PBEsol+DMFT run on MoSnS₂Se₂ in R3m, No. 160, at 3 GPa finished: γ = 2.472 mJ/(mol K²)
r2SCAN run on AlOF in Pnma, No. 62 finished: 50 K vibrational entropy = 1.2 J/(mol K), 100 K vibrational entropy = 7.2 J/(mol K), 200 K vibrational entropy = 24.9 J/(mol K), 298 K vibrational entropy = 42.6 J/(mol K), 600 K vibrational entropy = 84.6 J/(mol K), 1000 K vibrational entropy = 120.0 J/(mol K)